Computed values

Calculations on Ta2AlN3 (R3m, #160) with DFT (r2SCAN) yield a volume of the unit cell (hexagonal axes) of 192.1 Å³ and a number of formula units Z of 3.
Calculations on SbB3O6 (R32, #155) with hybrid DFT (HSE06) yield a cell volume (hexagonal axes, 60 atoms) of 858.0 Å³ and a volume per atom of 14.30 Å³.
Calculations on C3Si2 (R3m, #160) with GFN1-xTB (tight binding) yield a volume of the conventional unit cell (hexagonal axes) of 310.9 Å³ and a number of formula units Z of 6.
With r2SCAN+rVV10, we obtain for α-PdCl2 a unit-cell volume (Z = 2) of 134.6 Å³ and a volume per atom of 22.43 Å³.
With DFT (r2SCAN), we obtain for SnPd2Ba (Pmmn, #59) a volume of the unit cell (Z = 2) of 207.8 Å³.
With DFT (r2SCAN), we obtain for Co3Ni5Ge4 (P3m1) (remark: doubtful: the cells may be in different spin or electronic states, so their differences needn't come from the stated change) a unit cell volume (12 atoms) of 136.5 Å³.
Calculations on Cd3ZnLa2 (P-6m2, #187) with DFT (r2SCAN) yield a conventional cell volume (6 atoms) of 154.8 Å³ and a volume per atom of 25.81 Å³.
With DFT (r2SCAN), we obtain for Ni3NbZrSi (R3m, #160) a unit cell volume (hexagonal axes) of 242.5 Å³ and a number of atoms in the cell of 18.
With DFT-LDA, we obtain for SnZn2Se3 (Immm) a conventional cell volume of 249.7 Å³, a number of formula units Z of 2 and a volume per atom of 20.81 Å³.
Calculations on Al2GeO6H2 (C2/c, #15) with DFT (r2SCAN) yield a unit cell volume of 391.2 Å³ and a number of formula units Z of 4.
Calculations on SnLi4SiP4 (Amm2, #38) with DFT (PBEsol) yield a conventional cell volume of 360.6 Å³ and a number of formula units Z of 2.
Calculations on AuCu2Br4 (P-42m, #111) with r2SCAN+rVV10 yield a conventional cell volume (7 atoms) of 180.0 Å³ and a volume per atom of 25.71 Å³.